Computed values

MnAu5 [Amm2, no. 38] by HSE06 hybrid DFT => mean density of states in a window of roughly ±0.4 eV centred on EF 0.253 states/eV per atom, largest on-site spin moment 4.573 μ_B
In5GaP5As [Pmm2, no. 25], neutral phosphorus vacancy (VP) (site 1 of 5), 24-atom cell by rMS-RPBEl (remark: doubtful) => M_tot per cell 0.482 μ_B, largest on-site spin moment 0.063 μ_B
BaCaMoF7 [P21/c, no. 14] by HSE06 hybrid DFT => max abs(m) in Mo atomic spheres 1.73 μ_B
CdHg4S4Se [R3m] by DFT (PBEsol) => lowest optical-branch frequency at the BZ center (negative for an imaginary mode) 19.11 cm^-1